compound & symmetry & method & result \\
\hline
Al₂InAs₂Sb & No. 6 & HSE06 & volume of the unit cell (Z = 2) 318.7 Å³ \\
Zr2Nb2Ru & R3m & PET-OMAD-S (machine-learned potential) & volume of the unit cell (hexagonal axes) 268.6 Å³; number of atoms in the cell 15 \\
Zr₃Ti₃CoS₂ (zirconium titanium cobalt sulfide) & No. 189 & LDA & volume of the unit cell (9 atoms) 137.4 Å³ \\
Al₂In₃As₂Sb₃ & No. 44 & PBE & volume of the unit cell 618.2 Å³; number of formula units Z 2; volume per atom 30.91 Å³ \\
CaCo2Sn2 & I4/mmm & PET-OMat-S (machine-learned potential) & volume of the unit cell (10 atoms) 203.5 Å³ \\
ordered Hf₀.₅Ti₀.₅O₂ & No. 12 & PET-MAD-S 1.6 (machine-learned potential) & volume of the unit cell (24 atoms) 316.9 Å³ \\
HT-LCO & - & PBE+U & volume of the unit cell (hexagonal axes, Z = 3) 99.18 Å³ \\
Cs₂CuAuCl₆ (cesium copper gold chloride) & No. 139 & PBEsol & volume of the unit cell 538.5 Å³; number of formula units Z 2 \\
La₄NiMn₃O₁₂ (lanthanum nickel manganese oxide) & No. 148 & r2SCAN+rVV10 & volume of the unit cell (hexagonal axes, 60 atoms) 698.4 Å³ \\
CuNCO & No. 11 & vdW-DF & volume of the unit cell 116.6 Å³; number of formula units Z 2; volume per atom 14.58 Å³ \\
ScNi₃O₃N & No. 221 & r2SCAN & volume of the unit cell 76.16 Å³; number of atoms in the cell 8; volume per atom 9.520 Å³ \\
barium telluride (BaTe) & No. 63 & HSE06+D3 & volume of the unit cell 303.2 Å³; number of formula units Z 4 \\